orthorhombic CuRu₂Sc₃ (space group Cmmm) / r²SCAN / ρλ product along the least favorable axis 16.6 ×10⁻¹⁶ Ω m²
ZrWSe4 (space group P2/m) / vdW-DF3-opt2 / DOS within ~0.2 eV of E_F 0.539 states/eV per atom
Sr2Pb2YCu3O8 (space group Pmna) / r2SCAN+U / distance to the convex hull 8 meV per atom / density 7.19 g/cm³ / ΔE_f with SOC -1.963 eV per atom
trigonal AlSiTe₃ (space group P-31m) / optPBE-vdW / lowest zone-center optical phonon frequency (negative if imaginary) 63.56 cm-1
monoclinic (NH₄)₂CuF₄·2H₂O (space group C2/c) / HSE / magnitude of the largest Cu magnetic moment within atomic spheres 0.81 μ_B
monoclinic LuO₃Ti (space group Cc) / r2SCAN+U (remark: the magnetic order is undecided) / net magnetic moment μ 0.1 Bohr magnetons per atom
monoclinic HoRb₂S₄Y (space group P2/m) / r2SCAN+rVV10 / electron DOS mass m_de 1.2 m₀ / conduction-band effective DOS at 300 K 3.2e+19 per cm³ / energy separation to the next conduction band 0.01 eV / hole mass 0.88 m₀ / hole density-of-states effective mass 1.8 m₀ / N_v at 300 K 6e+19 per cm³
triclinic AlCa₂FO₉Si₂Ti (space group P-1) / r²SCAN / formation energy -3.4 eV per atom